Computed values

With r²SCAN+rVV10, we obtain for ZrSn2Br8 in C2/m an E_above_hull of 45 meV atom⁻¹, a cohesion energy of 3.38 eV atom⁻¹, a mass per unit volume of 4.50 g/cc and a formation energy E_f calculated with spin–orbit coupling (SOC) of -1.120 eV atom⁻¹.
With r²SCAN+rVV10, we obtain for Hg3ZrS2Cl6 in P21/c, monoclinic an E_above_hull of 0.0 meV atom⁻¹, a cohesion energy of 3.11 eV atom⁻¹, a mass per unit volume of 5.18 g/cc and a formation energy E_f calculated with spin–orbit coupling (SOC) of -1.260 eV atom⁻¹. As measured, Hg3ZrS2Cl6 (monoclinic) has a density of 5.13 g/cm³ (X-ray density).
With r²SCAN, we obtain for Cu4HfSe4 in I-42m, tetragonal an E_above_hull of 48 meV atom⁻¹, a cohesion energy of 4.14 eV atom⁻¹, a mass per unit volume of 6.68 g/cc and a formation energy E_f calculated with spin–orbit coupling (SOC) of -0.575 eV atom⁻¹.
With r²SCAN+U, we obtain for NiTiTaO6 in P42nm, tetragonal an E_above_hull of 75 meV atom⁻¹, a mass per unit volume of 6.67 g/cc and a formation energy E_f calculated with spin–orbit coupling (SOC) of -2.561 eV atom⁻¹.
With r²SCAN+rVV10, we obtain for C16H12N8S2 in P-1, triclinic an E_above_hull of 275 meV atom⁻¹, a cohesion energy of 5.06 eV atom⁻¹ and a mass per unit volume of 1.65 g/cc.
Calculations on Na2RhH2F8 in C2/m with r²SCAN yield an E_above_hull of 0.0 meV atom⁻¹, a cohesion energy of 3.66 eV atom⁻¹ and a mass per unit volume of 3.45 g/cc.
With r²SCAN, we obtain for Na8GeP4 in Fd-3m, cubic an E_above_hull of 0.0 meV atom⁻¹, a cohesion energy of 2.50 eV atom⁻¹ and a mass per unit volume of 2.11 g/cc.
Calculations on Tb3YS6 in R-3 with r²SCAN+rVV10 (remark: 4f levels left out) yield an E_above_hull of 55 meV atom⁻¹ and a mass per unit volume of 4.90 g/cc.
Calculations on Sr3Ca3SnS8 in R-3m, rhombohedral with r²SCAN+rVV10 yield an E_above_hull of 38 meV atom⁻¹, a cohesion energy of 4.77 eV atom⁻¹, a mass per unit volume of 3.23 g/cc and a formation energy E_f calculated with spin–orbit coupling (SOC) of -2.066 eV atom⁻¹.
Calculations on YAgSnS3 in Pnma, orthorhombic with r²SCAN yield an E_above_hull of 60 meV atom⁻¹, a cohesion energy of 4.33 eV atom⁻¹, a mass per unit volume of 4.72 g/cc and a formation energy E_f calculated with spin–orbit coupling (SOC) of -1.143 eV atom⁻¹.
With r²SCAN+rVV10, we obtain for ZnInGaTe4 in I-4, tetragonal an E_above_hull of 4 meV atom⁻¹, a cohesion energy of 2.94 eV atom⁻¹, a mass per unit volume of 5.64 g/cc and a formation energy E_f calculated with spin–orbit coupling (SOC) of -0.449 eV atom⁻¹.
With r²SCAN+rVV10, we obtain for TiSeO3F2 in P21/c, monoclinic an E_above_hull of 0.0 meV atom⁻¹, a cohesion energy of 4.95 eV atom⁻¹ and a mass per unit volume of 3.70 g/cc.
With r²SCAN, we obtain for AgCd2WO6 in C2/m, monoclinic an E_above_hull of 82 meV atom⁻¹, a cohesion energy of 4.45 eV atom⁻¹, a mass per unit volume of 7.79 g/cc and a formation energy E_f calculated with spin–orbit coupling (SOC) of -1.441 eV atom⁻¹.
Calculations on KCoInCl6 in C2, monoclinic with r²SCAN+U+rVV10 yield an E_above_hull of 8 meV atom⁻¹ and a mass per unit volume of 2.92 g/cc.
Calculations on Ce2HSe2F in P-6m2 with r²SCAN yield an E_above_hull of 6 meV atom⁻¹, a cohesion energy of 5.15 eV atom⁻¹ and a mass per unit volume of 6.37 g/cc.
Calculations on K8At5Br3 in R-3m, rhombohedral with r²SCAN+rVV10 yield an E_above_hull of 15 meV atom⁻¹, a mass per unit volume of 3.97 g/cc and a formation energy E_f calculated with spin–orbit coupling (SOC) of -1.585 eV atom⁻¹.
Calculations on CsRbMgPb in P21/m, monoclinic with r²SCAN yield an E_above_hull of 1 meV atom⁻¹, a cohesion energy of 1.73 eV atom⁻¹, a mass per unit volume of 4.01 g/cc and a formation energy E_f calculated with spin–orbit coupling (SOC) of -0.254 eV atom⁻¹.
Calculations on Cs2PdF4 in P4/mmm, tetragonal with r²SCAN yield an E_above_hull of 0.0 meV atom⁻¹, a cohesion energy of 3.67 eV atom⁻¹ and a mass per unit volume of 4.33 g/cc.
With r²SCAN+U, we obtain for Tl2CaFeF6 in I4/mmm, tetragonal an E_above_hull of 14 meV atom⁻¹, a mass per unit volume of 6.42 g/cc and a formation energy E_f calculated with spin–orbit coupling (SOC) of -2.759 eV atom⁻¹.
Calculations on K2TiSeS2 in Cmcm, orthorhombic with r²SCAN+rVV10 yield an E_above_hull of 0.0 meV atom⁻¹, a cohesion energy of 4.17 eV atom⁻¹ and a mass per unit volume of 2.79 g/cc.
With r²SCAN, we obtain for RbKSb2O4 in C2, monoclinic an E_above_hull of 5 meV atom⁻¹, a cohesion energy of 3.89 eV atom⁻¹, a mass per unit volume of 4.46 g/cc and a formation energy E_f calculated with spin–orbit coupling (SOC) of -1.631 eV atom⁻¹.
Calculations on Li2WBr6 in R-3, rhombohedral with r²SCAN+U+rVV10 yield an E_above_hull of 0.0 meV atom⁻¹ and a mass per unit volume of 4.87 g/cc.
With r²SCAN+U, we obtain for Na2Co2F7 in C2/m an E_above_hull of 9 meV atom⁻¹ and a mass per unit volume of 3.59 g/cc.
With r²SCAN+U, we obtain for Ni2CrTi3(PO4)6 in R3, rhombohedral an E_above_hull of 16 meV atom⁻¹ and a mass per unit volume of 3.41 g/cc.
With r²SCAN, we obtain for Sr2CdO2Cl2 in C2/m, monoclinic an E_above_hull of 25 meV atom⁻¹, a cohesion energy of 4.29 eV atom⁻¹ and a mass per unit volume of 4.27 g/cc.
Calculations on Na2Ru3O8 in C2/m, monoclinic with r²SCAN yield an E_above_hull of 55 meV atom⁻¹, a cohesion energy of 4.67 eV atom⁻¹ and a mass per unit volume of 4.84 g/cc.
With r²SCAN, we obtain for Li5AuO4 in C2/m, monoclinic an E_above_hull of 0.0 meV atom⁻¹, a cohesion energy of 3.93 eV atom⁻¹, a mass per unit volume of 4.85 g/cc and a formation energy E_f calculated with spin–orbit coupling (SOC) of -1.674 eV atom⁻¹.
Calculations on elpasolite Cs2NaTbBr6 with r²SCAN+rVV10 (remark: 4f levels left out) yield an E_above_hull of 0.0 meV atom⁻¹ and a mass per unit volume of 4.35 g/cc.
With r²SCAN, we obtain for Ba2AuF6 in Cmce an E_above_hull of 79 meV atom⁻¹, a cohesion energy of 4.52 eV atom⁻¹, a mass per unit volume of 6.38 g/cc and a formation energy E_f calculated with spin–orbit coupling (SOC) of -3.103 eV atom⁻¹.
Calculations on C12H12N4O4Zn in P-1, triclinic with r²SCAN+rVV10 yield an E_above_hull of 365 meV atom⁻¹, a cohesion energy of 4.78 eV atom⁻¹ and a mass per unit volume of 1.74 g/cc.
Calculations on Tm2HgSe4 in Fd-3m, cubic with r²SCAN+rVV10 (remark: 4f levels left out) yield an E_above_hull of 18 meV atom⁻¹, a mass per unit volume of 7.34 g/cc and a formation energy E_f calculated with spin–orbit coupling (SOC) of -1.608 eV atom⁻¹.
With r²SCAN, we obtain for Ce2N2S in P-3m1 an E_above_hull of 0.0 meV atom⁻¹, a cohesion energy of 6.06 eV atom⁻¹ and a mass per unit volume of 6.35 g/cc.